{"compound": "Y3CoGa5", "space_group": "P-62m", "method": "DFT (r2SCAN)", "bare intraband plasma frequency ħω_p [eV]": 2.98, "lowest unscreened intraband plasma energy over electric-field directions [eV]": 2.80, "lowest plasmon energy [eV]": 14.32, "solar absorptance of an opaque sample [%]": 46, "visible transmittance T_vis at a film thickness of 10 nm [%]": 21, "spectral extent of optical hyperbolicity [eV]": 0.00}